According to r2SCAN+U, Rb2Sr2NpO6 in #12 has a Np spin moment magnitude (with SOC) of 0.99 μ_B and a net spin moment with SOC of 0.95 μB per formula unit.